- orthorhombic IrPTe [Pbca, #61], vacancy on the Ir sublattice (V(Ir)): r²SCAN with HSE06 band edges (remark: further charges may be stable) Franck–Condon relaxation energy on hole trapping by the -1 charge state 0.11 eV, mean energy of the phonons coupled to hole capture by a centre of charge -1 29 meV, Huang–Rhys factor S (lower bound, hole capture, q = -1) 3.7
- orthorhombic La3SbS6 [Cmc21, #36], La self-interstitial (La(i)): r²SCAN+rVV10 with HSE06 band edges (remark: further charges may be stable) Franck–Condon shift for electron capture at charge +3 0.68 eV, luminescence band width at room temperature for capture of an electron by the defect with charge +3 0.45 eV
- tetragonal CuMg2InS4 [I-42m, #121], vacancy on the In sublattice (V(In)): r²SCAN with HSE06 band edges (remark: further charges may be stable) Franck–Condon shift for electron capture at charge +1 1.92 eV